DFT results

Crystal & Space group & System & Method & Vibrational entropy at 900 K by SCPH in a learned potential [J/(mol K)] & Temperature from which it is stable by SCPH in a learned potential [K] & Anharmonicity σ, without zero-point motion, at 900 K by SCPH in a learned potential \\
\hline
La6Ir3Pt & P21/m, No. 11 & temperature: 900 & PET-OMat, anharmonic (SCPH), on a structure that the potential relaxed and DFT didn't & 777 & 0.0 & 0.39 \\